Experimentally, CuMnO2 (C2/m) has a density of 5.34 g/cm³ (crednerite). At the r²SCAN+U+rVV10 level, monoclinic CuMnO2 (space group C2/m) shows a crystal density of 5.47 g/cc and a decomposition energy (negative if stable) of -21 meV/atom. According to DFT (r2SCAN), orthorhombic Rb3GaP2 (space group Immm) has a crystal density of 3.01 g/cc and a cohesion energy of 2.51 eV/atom. According to HSE06 level and multiphonon plus radiative capture, with detailed balance, the Ca impurity in Ga31In5N36 has a temperature of the DLTS peak of 290 K. According to DFT (LDA), orthorhombic Ge3SSe2 (space group Immm) has a polycrystalline shear modulus in the Voigt-Reuss-Hill approximation of 54.95 GPa, a Hill Young's modulus EH of 131.3 GPa, a Poisson's ratio νH in the Hill approximation of 0.195, a polycrystalline longitudinal elastic wave velocity vl of 5.090 km/s, a transverse wave speed cT in a polycrystalline solid of 3.135 km/s and a Debye temperature from elastic constants of 378.2 K.